Computed values

Formula & Symmetry & Theory & Result \\
\hline
cubic W2Ni & Fm-3m & DFT (PBEsol) & unit-cell volume 186.4 Å³; number of atoms in the cell 12 \\
Mo & Fm-3m & DFT (PBEsol) & unit-cell volume (4 atoms) 62.08 Å³ \\
AgGaSTe & Cc & r2SCAN+D3(BJ)+SOC & unit-cell volume (16 atoms) 404.9 Å³ \\
rhombohedral KNbO3 & R3m & DFT (PBE) & unit-cell volume (hexagonal axes) 201.1 Å³; number of formula units Z 3 \\
KYLuF7 & Amm2 & DFT (PBEsol) & unit-cell volume 328.1 Å³; number of formula units Z 2 \\
Zr3TiSe8 & Pmm2 & r2SCAN meta-GGA & unit-cell volume 330.8 Å³; number of formula units Z 1; volume per atom 27.57 Å³ \\
cubic Ir2N & Fm-3m & DFT (PBE) & unit-cell volume (Z = 4) 154.4 Å³ \\
orthorhombic Fr3AuSn4 & Pmmn & r2SCAN meta-GGA & unit-cell volume (16 atoms) 730.9 Å³ \\
monoclinic CuPtTeO6 & C2/c & r2SCAN+U & unit-cell volume (Z = 4) 405.7 Å³; volume per atom 11.27 Å³ \\
tetragonal TiTaCd2 & P4/mmm & DFT (PBEsol) & unit-cell volume 72.13 Å³; number of atoms in the cell 4 \\
rhombohedral Na2TaNbO6 & R-3 & DFT (PBEsol) & unit-cell volume (hexagonal axes) 355.8 Å³; number of formula units Z 3 \\
antifluorite Rb2Te & - & rSCAN & unit-cell volume (Z = 4) 626.7 Å³ \\
trigonal ZrHf2Se6 & P-31m & r2SCAN+D3(BJ) & unit-cell volume (9 atoms) 227.2 Å³ \\
orthorhombic NiCu4P2 & Cmcm & r2SCAN+rVV10 & unit-cell volume 353.6 Å³; number of formula units Z 4 \\
cubic RuSn & Pm-3m & r2SCAN meta-GGA & unit-cell volume 33.15 Å³; number of formula units Z 1; volume per atom 16.58 Å³ \\
Ag4Br3I & Pm-3m & DFT-LDA & unit-cell volume 183.3 Å³; number of atoms in the cell 8 \\